DFT results

We ran r²SCAN on B2 Fe5 Ge1 Hf2 (P4/mbm, No. 127) and found that its Hf magnetic moment is -0.07 Bohr magnetons and its B magnetic moment is -0.04 Bohr magnetons.